Simulation summary

With r2SCAN meta-GGA, we obtain for La₂Ir₄AuGe₃ (lanthanum iridium gold germanide) in P4̄m2 a cell volume per atom of 19.1 Å³ per atom.